DFT results

Task: estimate the rVV10 result for HfZrSSe2Te (P1, triclinic).
Answer: unit-cell volume 324.2 Å³ and number of atoms in the cell 12